According to HSE06 + spin-orbit coupling, electrons in AuGaO2 (R-3m) has a Seebeck coefficient (1e+18 cm⁻³ doping, 600 K) of -479 uV/K, a Seebeck coefficient (1e+19 cm⁻³ doping, 600 K) of -284 uV/K and a Seebeck coefficient (1e+20 cm⁻³ doping, 600 K) of -115 uV/K.
At the r2SCAN + spin-orbit coupling level, conduction-band electrons in monoclinic MgNb₂O₆ (magnesium niobate) (C2/m, #12) shows a Seebeck coefficient (1e+18 cm⁻³ doping, 600 K) of -822 uV/K, a Seebeck coefficient (1e+19 cm⁻³ doping, 600 K) of -624 uV/K, a Seebeck coefficient (1e+20 cm⁻³ doping, 600 K) of -426 uV/K and a Seebeck coefficient (1e+21 cm⁻³ doping, 600 K) of -230 uV/K.
At the HSE06 + spin-orbit coupling level, electrons in NbO2 (P21/c) shows a Seebeck coefficient (1e+18 cm⁻³ doping, 600 K) of -645 uV/K, a Seebeck coefficient (1e+19 cm⁻³ doping, 600 K) of -448 uV/K, a Seebeck coefficient (1e+20 cm⁻³ doping, 600 K) of -257 uV/K and a Seebeck coefficient (1e+21 cm⁻³ doping, 600 K) of -107 uV/K.
At the HSE06 + spin-orbit coupling level, conduction-band electrons in orthorhombic Mg₃O₇Sn₂ (Cmc2₁, #36) shows a Seebeck coefficient (1e+18 cm⁻³ doping, 600 K) of -438 uV/K, a Seebeck coefficient (1e+19 cm⁻³ doping, 600 K) of -246 uV/K and a Seebeck coefficient (1e+20 cm⁻³ doping, 600 K) of -89 uV/K.
At the r2SCAN + spin-orbit coupling level, conduction-band electrons in monoclinic Al₂GaN₃ (Cc, #9) shows a Seebeck coefficient (1e+18 cm⁻³ doping, 600 K) of -530 uV/K, a Seebeck coefficient (1e+19 cm⁻³ doping, 600 K) of -339 uV/K, a Seebeck coefficient (1e+20 cm⁻³ doping, 600 K) of -177 uV/K and a Seebeck coefficient (1e+21 cm⁻³ doping, 600 K) of -58 uV/K.
At the r2SCAN + spin-orbit coupling level, holes in SiO2 (P21/c) shows a Seebeck coefficient (1e+18 cm⁻³ doping, 600 K) of 766 uV/K, a Seebeck coefficient (1e+19 cm⁻³ doping, 600 K) of 568 uV/K, a Seebeck coefficient (1e+20 cm⁻³ doping, 600 K) of 371 uV/K and a Seebeck coefficient (1e+21 cm⁻³ doping, 600 K) of 189 uV/K.
At the HSE06 + spin-orbit coupling level, free holes in orthorhombic BeS₂Zn (Pmn2₁, #31) shows a Seebeck coefficient (1e+18 cm⁻³ doping, 600 K) of 612 uV/K, a Seebeck coefficient (1e+19 cm⁻³ doping, 600 K) of 414 uV/K, a Seebeck coefficient (1e+20 cm⁻³ doping, 600 K) of 219 uV/K and a Seebeck coefficient (1e+21 cm⁻³ doping, 600 K) of 82 uV/K.
At the HSE06 + spin-orbit coupling level, free holes in orthorhombic Bi₃O₇Ta (C222₁, #20) shows a Seebeck coefficient (1e+18 cm⁻³ doping, 600 K) of 758 uV/K, a Seebeck coefficient (1e+19 cm⁻³ doping, 600 K) of 560 uV/K, a Seebeck coefficient (1e+20 cm⁻³ doping, 600 K) of 362 uV/K and a Seebeck coefficient (1e+21 cm⁻³ doping, 600 K) of 167 uV/K.
According to HSE06 + spin-orbit coupling, free holes in orthorhombic O₇SnTiY₂ (Imma, #74) has a Seebeck coefficient (1e+18 cm⁻³ doping, 600 K) of 738 uV/K, a Seebeck coefficient (1e+19 cm⁻³ doping, 600 K) of 541 uV/K, a Seebeck coefficient (1e+20 cm⁻³ doping, 600 K) of 351 uV/K and a Seebeck coefficient (1e+21 cm⁻³ doping, 600 K) of 188 uV/K.
According to HSE06 + spin-orbit coupling, free holes in rock-salt strontium telluride (Fm3̄m, #225) has a Seebeck coefficient (1e+18 cm⁻³ doping, 600 K) of 549 uV/K, a Seebeck coefficient (1e+19 cm⁻³ doping, 600 K) of 352 uV/K, a Seebeck coefficient (1e+20 cm⁻³ doping, 600 K) of 168 uV/K and a Seebeck coefficient (1e+21 cm⁻³ doping, 600 K) of 54 uV/K.
According to HSE06 + spin-orbit coupling, free holes in triclinic B₄F₂O₆Sr (P1̄, #2) (remark: The holes are so heavy that they may hop rather than move in bands, which the calculation assumes) has a Seebeck coefficient (1e+18 cm⁻³ doping, 600 K) of 834 uV/K, a Seebeck coefficient (1e+19 cm⁻³ doping, 600 K) of 636 uV/K, a Seebeck coefficient (1e+20 cm⁻³ doping, 600 K) of 437 uV/K and a Seebeck coefficient (1e+21 cm⁻³ doping, 600 K) of 235 uV/K.
According to HSE06 + spin-orbit coupling, free holes in monoclinic Ca₂LiN₃Si (P2₁/c, #14) has a Seebeck coefficient (1e+18 cm⁻³ doping, 600 K) of 792 uV/K, a Seebeck coefficient (1e+19 cm⁻³ doping, 600 K) of 593 uV/K, a Seebeck coefficient (1e+20 cm⁻³ doping, 600 K) of 395 uV/K and a Seebeck coefficient (1e+21 cm⁻³ doping, 600 K) of 195 uV/K.
At the HSE06 + spin-orbit coupling level, holes in MgGeSb2 (I-42d) shows a Seebeck coefficient (1e+18 cm⁻³ doping, 600 K) of 479 uV/K, a Seebeck coefficient (1e+19 cm⁻³ doping, 600 K) of 292 uV/K, a Seebeck coefficient (1e+20 cm⁻³ doping, 600 K) of 147 uV/K and a Seebeck coefficient (1e+21 cm⁻³ doping, 600 K) of 51 uV/K.
According to HSE06 + spin-orbit coupling, free holes in orthorhombic AgK₂S₄Ta (Fddd, #70) has a Seebeck coefficient (1e+18 cm⁻³ doping, 600 K) of 696 uV/K, a Seebeck coefficient (1e+19 cm⁻³ doping, 600 K) of 498 uV/K, a Seebeck coefficient (1e+20 cm⁻³ doping, 600 K) of 303 uV/K and a Seebeck coefficient (1e+21 cm⁻³ doping, 600 K) of 133 uV/K.
At the r2SCAN + spin-orbit coupling level, conduction-band electrons in chalcopyrite Ga₀.₅Al₀.₅N shows a Seebeck coefficient (1e+18 cm⁻³ doping, 600 K) of -412 uV/K, a Seebeck coefficient (1e+19 cm⁻³ doping, 600 K) of -221 uV/K and a Seebeck coefficient (1e+20 cm⁻³ doping, 600 K) of -78 uV/K.
According to r2SCAN + spin-orbit coupling, free holes in tetragonal FGaMoO₄ (P4/nmm, #129) has a Seebeck coefficient (1e+18 cm⁻³ doping, 600 K) of 714 uV/K, a Seebeck coefficient (1e+19 cm⁻³ doping, 600 K) of 516 uV/K, a Seebeck coefficient (1e+20 cm⁻³ doping, 600 K) of 321 uV/K and a Seebeck coefficient (1e+21 cm⁻³ doping, 600 K) of 153 uV/K.
At the HSE06 + spin-orbit coupling level, conduction-band electrons in triclinic As₂F₁₂Pd (P1̄, #2) (remark: The electrons are so heavy that they may hop rather than move in bands, which the calculation assumes) shows a Seebeck coefficient (1e+18 cm⁻³ doping, 600 K) of -787 uV/K, a Seebeck coefficient (1e+19 cm⁻³ doping, 600 K) of -588 uV/K, a Seebeck coefficient (1e+20 cm⁻³ doping, 600 K) of -389 uV/K and a Seebeck coefficient (1e+21 cm⁻³ doping, 600 K) of -185 uV/K.
According to HSE06 + spin-orbit coupling, free holes in rhombohedral B₂BiO₆Sc (R3̄, #148) has a Seebeck coefficient (1e+18 cm⁻³ doping, 600 K) of 797 uV/K, a Seebeck coefficient (1e+19 cm⁻³ doping, 600 K) of 599 uV/K, a Seebeck coefficient (1e+20 cm⁻³ doping, 600 K) of 401 uV/K and a Seebeck coefficient (1e+21 cm⁻³ doping, 600 K) of 205 uV/K.
At the HSE06 + spin-orbit coupling level, conduction-band electrons in 2H β-gallium(II) selenide shows a Seebeck coefficient (1e+18 cm⁻³ doping, 600 K) of -642 uV/K, a Seebeck coefficient (1e+19 cm⁻³ doping, 600 K) of -444 uV/K, a Seebeck coefficient (1e+20 cm⁻³ doping, 600 K) of -254 uV/K and a Seebeck coefficient (1e+21 cm⁻³ doping, 600 K) of -88 uV/K.
According to r2SCAN + spin-orbit coupling, free holes in Dion–Jacobson layered perovskite rubidium calcium tantalate has a Seebeck coefficient (1e+18 cm⁻³ doping, 600 K) of 792 uV/K, a Seebeck coefficient (1e+19 cm⁻³ doping, 600 K) of 593 uV/K, a Seebeck coefficient (1e+20 cm⁻³ doping, 600 K) of 394 uV/K and a Seebeck coefficient (1e+21 cm⁻³ doping, 600 K) of 191 uV/K.
According to HSE06 + spin-orbit coupling, conduction-band electrons in triclinic CaS₂O₃·6H₂O (P1̄, #2) has a Seebeck coefficient (1e+18 cm⁻³ doping, 600 K) of -563 uV/K, a Seebeck coefficient (1e+19 cm⁻³ doping, 600 K) of -367 uV/K, a Seebeck coefficient (1e+20 cm⁻³ doping, 600 K) of -186 uV/K and a Seebeck coefficient (1e+21 cm⁻³ doping, 600 K) of -64 uV/K.
According to HSE06 + spin-orbit coupling, holes in wurtzite CdSe (P63mc) has a Seebeck coefficient (1e+18 cm⁻³ doping, 600 K) of 603 uV/K, a Seebeck coefficient (1e+19 cm⁻³ doping, 600 K) of 406 uV/K, a Seebeck coefficient (1e+20 cm⁻³ doping, 600 K) of 216 uV/K and a Seebeck coefficient (1e+21 cm⁻³ doping, 600 K) of 81 uV/K.
According to r2SCAN + spin-orbit coupling, conduction-band electrons in monoclinic Ag₂S₅Sr₂Zr (C2/m, #12) (remark: The undoped crystal's own electrons and holes change the coefficient by 10 μV/K or more up to 10¹⁸ per cm³ at 600 K and up to 10¹⁹ at 900 K, and the second set's often at heavier doping and lower temperature too. Those values hang on the gap, and on giving electrons and holes the same relaxation time. r2SCAN usually makes a gap too narrow. HSE06 gives these bands a gap of 1.16 eV) has a Seebeck coefficient (1e+18 cm⁻³ doping, 600 K) of -540 uV/K, a Seebeck coefficient (1e+19 cm⁻³ doping, 600 K) of -376 uV/K, a Seebeck coefficient (1e+20 cm⁻³ doping, 600 K) of -188 uV/K and a Seebeck coefficient (1e+21 cm⁻³ doping, 600 K) of -45 uV/K.
According to r2SCAN + spin-orbit coupling, conduction-band electrons in orthorhombic CdO₂Rb₂ (Pbcn, #60) has a Seebeck coefficient (1e+18 cm⁻³ doping, 600 K) of -461 uV/K, a Seebeck coefficient (1e+19 cm⁻³ doping, 600 K) of -267 uV/K and a Seebeck coefficient (1e+20 cm⁻³ doping, 600 K) of -104 uV/K.